DFT results

Task: estimate the r²SCAN+rVV10 result for a HfSi(110) [Pnma]/Ga₂AsP(001) [P4̄m2] [zincblende (100)] junction (remark: this method failed a lab check: work of separation).
Answer: work of separation 1.62 J/m²

Q: What does r²SCAN+rVV10 give for Mo(110) on top of BaO-terminated BaZrO₃(001) (remark: the interface didn't stay intact; this method failed a lab check: a work of adhesion's change between two substrates)?
A: The work of separation is 0.89 J/m², the work of adhesion (at most twice the metal's surface energy) is 0.89 J/m² and the contact angle is 137 degrees.

Task: estimate the r²SCAN+rVV10 result for F-43m CdSe(110) on I-42d AgGaTe2(110).
Answer: work of separation 0.82 J/m², shortest distance across 2.46 Å and interface dipole 0.06 eV

Task: estimate the r²SCAN+rVV10 result for a ZrC(100) [Fm3̄m]/MgAu(100) [Pm3̄m] junction.
Answer: work of separation 2.64 J/m², shortest distance across 2.19 Å and contact potential -0.91 eV

Q: What does r²SCAN+rVV10 give for Im-3m Ta(110) on P63/mmc Mg(10-10), fit 3?
A: The work of separation is 2.66 J/m², the shortest distance across is 2.86 Å and the contact potential is 1.30 eV.

Q: What does r²SCAN+rVV10 give for a Mo₂B(101) [I4/mcm]/ZnS(110) [F4̄3m] junction (remark: this method failed a lab check: work of separation)?
A: The work of separation is 2.13 J/m².

Q: What does r²SCAN+rVV10 give for a CoCr₂O₄(100) [Fd3̄m]/NdOCl(001) [P4/nmm] junction?
A: The work of separation is 1.40 J/m², the shortest distance across is 2.32 Å and the interface dipole is 0.21 eV.

Task: estimate the r²SCAN+rVV10 result for a ZnSnP₂(100) [I4̄2d]/Pb₂ZrTiO₆(110) [I4mm] [perovskite (100)] junction.
Answer: work of separation 0.426 J/m², shortest distance across 2.64 Å and interface dipole -0.593 eV

Q: What does r²SCAN+rVV10 give for a Re(0001) [P6₃/mmc]/PrAlO₃(0001) [R3̄c] junction (remark: this method failed a lab check: work of separation)?
A: The work of separation is 1.24 J/m².

Q: What does r²SCAN+rVV10 give for a KNbO₃(100) [Amm2]/RbHoO₂(0001) [R3̄m] junction?
A: The work of separation is 0.73 J/m², the shortest distance across is 2.68 Å and the interface dipole is 1.50 eV.

Q: What does r²SCAN+rVV10 give for a Cu(111) [Fm3̄m]/MoSe₂(0001) [P6₃/mmc] junction (remark: this method failed a lab check: work of separation)?
A: The work of separation is 0.935 J/m².

Q: What does r²SCAN+rVV10 give for a Nb₃Te₄(101̄0) [P6₃/m]/PrAlO₃(112̄0) [R3̄c] junction, fit 2 (remark: this method failed a lab check: work of separation)?
A: The work of separation is 1.40 J/m².

Q: What does r²SCAN+rVV10 give for a CaF₂(111) [Fm3̄m]/BaMg₂Bi₂(0001) [P3̄m1] junction?
A: The work of separation is 0.40 J/m², the shortest distance across is 2.00 Å and the interface dipole is -1.29 eV.

Task: estimate the r²SCAN+rVV10 result for a SrZrO₃(001) [Pnma]/Mg₂Sn(110) [Fm3̄m] junction.
Answer: work of separation 1.49 J/m², shortest distance across 1.96 Å and interface dipole -1.38 eV

Q: What does r²SCAN+rVV10 give for an InN(112̄0) [P6₃mc]/ZnSnP₂(101) [I4̄2d] junction?
A: The work of separation is 1.57 J/m², the shortest distance across is 1.75 Å and the interface dipole is -0.48 eV.

Q: What does r²SCAN+rVV10 give for R-3m Bi(01-12) on Cmcm CaSO4(001) (remark: this method failed a lab check: work of separation)?
A: The work of separation is 0.257 J/m².

Task: estimate the r²SCAN+rVV10 result for a CuAl(001) [C2/m]/MnGa(001) [P4/mmm] junction.
Answer: work of separation 3.89 J/m² and shortest distance across 2.57 Å

Q: What does r²SCAN+rVV10 give for a Pt(100) [Fm3̄m]/ScAs(100) [Fm3̄m] junction?
A: The work of separation is 3.36 J/m², the shortest distance across is 2.67 Å and the contact potential is 1.50 eV.

Task: estimate the r²SCAN+rVV10 result for a ZrC(100) [Fm3̄m]/ZrGe₂(010) [Cmcm] junction.
Answer: work of separation 2.37 J/m², shortest distance across 1.98 Å and contact potential 0.359 eV

Q: What does r²SCAN+rVV10 give for Pm-3m YMg(110) on Fm-3m TiC(100), fit 2?
A: The work of separation is 2.55 J/m², the shortest distance across is 2.23 Å and the contact potential is -0.920 eV.

Task: estimate the r²SCAN+rVV10 result for I41/amd Sn(110) on P4/mbm Hf3Si2(110).
Answer: work of separation 2.86 J/m², shortest distance across 2.85 Å and contact potential 0.405 eV

Q: What does r²SCAN+rVV10 give for Y(0001) on HfGeO4(112) (scheelite structure) (remark: this method failed its lab check)?
A: The work of separation is 3.18 J/m², the work of adhesion (at most twice the metal's surface energy) is 2.42 J/m² and the contact angle is 0 degrees.

Q: What does r²SCAN+rVV10 give for a PtSn₂(110) [Fm3̄m]/Y₃Ge₄(001) [Cmcm] junction?
A: The work of separation is 1.47 J/m², the shortest distance across is 2.52 Å and the contact potential is 1.46 eV.

Q: What does r²SCAN+rVV10 give for a MgPd(100) [Pm3̄m]/NdSe₂(100) [P2₁/c] junction (remark: this method failed a lab check: work of separation)?
A: The work of separation is 1.64 J/m².

Q: What does r²SCAN+rVV10 give for Pnma CaSnO3(010) on I-42d CuGaS2(101)?
A: The work of separation is 0.795 J/m², the shortest distance across is 1.87 Å and the interface dipole is -0.920 eV.

Q: What does r²SCAN+rVV10 give for a Pt(100) [Fm3̄m]/ScVO₄(101) [I4₁/amd] junction (remark: this method failed a lab check: work of separation)?
A: The work of separation is 1.14 J/m².

Task: estimate the r²SCAN+rVV10 result for a ScB₂(0001) [P6/mmm]/Al(111) [Fm3̄m] junction.
Answer: work of separation 3.60 J/m², shortest distance across 2.12 Å and contact potential 1.52 eV

Task: estimate the r²SCAN+rVV10 result for Immm CsS(101) on C2/c Lu2SiO5(20-1).
Answer: work of separation 0.66 J/m², shortest distance across 2.76 Å and interface dipole -2.72 eV

Task: estimate the r²SCAN+rVV10 result for a RbCl(100) [Fm3̄m]/RbLaSe₂(101̄4) [R3̄m] junction.
Answer: work of separation 0.513 J/m², shortest distance across 3.08 Å and interface dipole -1.07 eV

Q: What does r²SCAN+rVV10 give for a MgTe₂(110) [Pa3̄]/Ge(110) [Fd3̄m] junction?
A: The work of separation is 1.21 J/m², the shortest distance across is 2.63 Å and the interface dipole is -0.544 eV.

Task: estimate the r²SCAN+rVV10 result for I4/m Hf5Te4(110) on P63/mmc Ho(10-10).
Answer: work of separation 1.84 J/m², shortest distance across 3.01 Å and contact potential -0.07 eV

Q: What does r²SCAN+rVV10 give for a BaI₂(001) [Pnma]/Ga₂O₃(101̄1) [R3̄c] junction?
A: The work of separation is 0.67 J/m², the shortest distance across is 2.75 Å and the interface dipole is -0.44 eV.